First-principles data

PBEsol+DMFT gives rocksalt MoN a Sommerfeld coefficient of 4.920 mJ/(mol K²).